Calculated properties

Formula  Space group  Functional  Remark  Result
ZnV3O7  Pnma, orthorhombic  r²SCAN+U  -  unit cell volume (44 atoms) 535.9 Å³; volume per atom 12.18 Å³
Ag25Bi3O18  P-3, trigonal  r²SCAN  -  unit cell volume 730.0 Å³; number of formula units Z 1; volume per atom 15.87 Å³
CsAuTeSe2  C2/c  OFR2  -  unit cell volume 655.3 Å³; number of formula units Z 4
Zr2VMo3N6  P312, trigonal  LDA  -  unit cell volume 122.0 Å³; number of atoms in the cell 12
Ni3(O2)4  R-3, rhombohedral  r²SCAN  -  cell volume V (hexagonal axes, 33 atoms) 301.6 Å³; volume per atom 9.140 Å³
LiNbPd16Zn8Al6  Fm-3m, cubic  r²SCAN  -  volume of the conventional unit cell (128 atoms) 1818 Å³
Ba3BN3  P4/mmm, tetragonal  HSE  -  unit cell volume 146.8 Å³; number of formula units Z 1
Ba3Pb2(BO3)3Cl  C222_1, orthorhombic  r²SCAN+rVV10  -  unit cell volume 1178 Å³; number of atoms in the cell 72
RbKSb2S4  C2  PET-OMat-S+D3(BJ) (machine-learned potential)  -  volume of the unit cell (16 atoms) 480.0 Å³
Sb3AsSe3  R3m, rhombohedral  LDA  -  conventional cell volume (hexagonal axes) 583.7 Å³; number of formula units Z 3
In2GaAl2P5  Cm  PET-MAD-S 1.6 (machine-learned potential)  -  volume of the conventional unit cell 447.7 Å³; number of atoms in the cell 20; volume per atom 22.39 Å³
BaSrMnSnO6  P3m1, trigonal  PBE+U  -  volume of the conventional unit cell 152.7 Å³; number of formula units Z 1
BaIn2O4  P2_1/c, monoclinic  PBE0  -  unit cell volume (56 atoms) 825.4 Å³
Mg2SnVO6  P1  r²SCAN+U  -  unit cell volume (Z = 1) 106.6 Å³; volume per atom 10.66 Å³
RhAl5  P4/mmm, tetragonal  OFR2  -  unit cell volume (6 atoms) 90.73 Å³; volume per atom 15.12 Å³
VFe14Zn  Cmmm, orthorhombic  r²SCAN  -  cell volume (Z = 2) 379.5 Å³
Sc7Ge2Te2  Imm2, orthorhombic  GGA-PBEsol  -  unit cell volume 476.7 Å³; number of atoms in the cell 22
Ca2BO3F  R-3c, rhombohedral  GGA-PBEsol  -  unit-cell volume (hexagonal axes) 915.8 Å³; number of formula units Z 6; volume per atom 21.81 Å³
CdSiAsP  I2_12_12_1, orthorhombic  HSE  -  unit cell volume (Z = 4) 361.0 Å³; volume per atom 22.56 Å³
AlNi2Cu3  P6/mmm  PET-OMat-S (machine-learned potential)  -  unit-cell volume 77.18 Å³; number of formula units Z 1
Zn2Ni3F15  P1, triclinic  r²SCAN+U  -  conventional cell volume (20 atoms) 221.8 Å³
ZnHg4S5  I-4m2  Stillinger-Weber (force field)  -  unit cell volume 479.1 Å³; number of formula units Z 2; volume per atom 23.95 Å³
Al2Th4N3  P-3m1, trigonal  GGA-PBEsol  -  conventional cell volume 174.1 Å³; number of atoms in the cell 9; volume per atom 19.34 Å³
In2Al3As3P2  Imm2, orthorhombic  GGA-PBEsol  -  unit cell volume (20 atoms) 476.8 Å³
PdPtCu3  C2/m, monoclinic  r²SCAN  -  unit-cell volume 260.6 Å³; number of atoms in the cell 20
tetragonal sodium thiophosphate  P-42_1c, tetragonal  r²SCANh  -  cell volume V (16 atoms) 340.3 Å³
gamma-magnesium hydride  -  HSE  -  volume of the unit cell 118.7 Å³; number of atoms in the cell 12; volume per atom 9.890 Å³
TaWS3Se  P3m1, trigonal  HSE06+D3(BJ)  -  unit cell volume 108.3 Å³; number of atoms in the cell 6; volume per atom 18.06 Å³
MgAuZn2Se4  I-42m, tetragonal  r²SCAN  -  cell volume V (16 atoms) 387.8 Å³
CsCl-type iron monoaluminide  -  MACE-MPA-0 (machine-learned potential)  -  unit-cell volume 23.33 Å³; number of formula units Z 1
Pt5PdAg2  Fmmm, orthorhombic  GGA-PBEsol  doubtful: it relaxed to a cell whose proportions differ from the given one's by over 8%  volume of the conventional unit cell (Z = 4) 489.3 Å³
Fe3Pd4Pt  Pmma, orthorhombic  r²SCAN  -  conventional cell volume (Z = 2) 226.1 Å³